Computed values

According to LDA, a sheet of CuSnO2 [P4mm] (3 layers) (remark: doubtful) has a cleavage energy of 0.50 J/m2.
At the PBE+D2 level, a 2D sheet of MoSeTe [No. 164] (4 layers) shows a cleavage energy of 0.53 J/m2.
At the SevenNet-0+D3(BJ) (machine-learned potential) level, a 2D sheet of ordered In0.5Ga0.5Te [No. 186] (2 layers) shows a cleavage energy of 0.32 J/m2.
According to MACE-MPA-0+D3(BJ) (machine-learned potential), a 2D sheet of CdI2-type magnesium diiodide (2 layers) has a cleavage energy of 0.22 J/m2.
According to PET-MAD-S 1.6+D3(BJ) (machine-learned potential), a 2D sheet of 1T-hafnium disulphide [No. 164] (4 layers) has a cleavage energy of 0.36 J/m2.
At the rev-vdW-DF2 level, a 2D sheet of ordered Sn0.5Ge0.5S0.5Se0.5 [No. 26] (3 layers) shows a cleavage energy of 0.55 J/m2.
According to PET-OMAD-S+D3(BJ) (machine-learned potential), a sheet of Ga2SeS [P-3m1] (1 layer) has a cleavage energy of 0.47 J/m2.
According to PET-OMAD-S+D3(BJ) (machine-learned potential), a sheet of Bi2Te3 [R-3m] (2 layers) has a cleavage energy of 0.72 J/m2.
According to PET-OMAD-S+D3(BJ) (machine-learned potential), a sheet of LaYGeI2 [R3m] (1 layer) has a cleavage energy of 0.44 J/m2.
At the rVV10 level, a 2D sheet of MgSiTe3 [No. 160] (3 layers) shows a cleavage energy of 0.39 J/m2.
According to r2SCAN+D3(BJ), a 2D sheet of 4H-gallium(II) selenide (3 layers) has a cleavage energy of 0.26 J/m2.
According to PBE+D3(BJ), a 2D sheet of ordered In0.5Ga0.5S0.5Se0.5 [No. 186] (4 layers) has a cleavage energy of 0.30 J/m2.
At the PBE+D3(BJ) level, a 2D sheet of BiI6Sb [No. 146] (1 layer) shows a cleavage energy of 0.21 J/m2.
According to PET-OMAD-S+D3(BJ) (machine-learned potential), a sheet of Zr2TiS3Se3 [R3] (2 layers) has a cleavage energy of 0.81 J/m2.
At the PBE+D3(BJ) level, a 2D sheet of α-titanium(III) chloride (2 layers) shows a cleavage energy of 0.24 J/m2.
At the PBE+D3(BJ) level, a 2D sheet of germanium monophosphide [No. 12] (2 layers) shows a cleavage energy of 0.55 J/m2.